Computed values

Crystal  Symmetry  Functional  Calculated mBJ band gap indirectness (E_dir − Eg) [eV]
KSbSeS  Cc, monoclinic  mBJ  0.00
SrCaSn  Pnma, orthorhombic  mBJ  0.00
Hg2GaTe3I  P1, triclinic  mBJ  0.00
NaInSn2  P212121, orthorhombic  mBJ  0.22